* Ti1 W1 [Cmme]: r2SCAN cell volume V (Z = 4) 131.4 Å³, volume per atom 16.43 Å³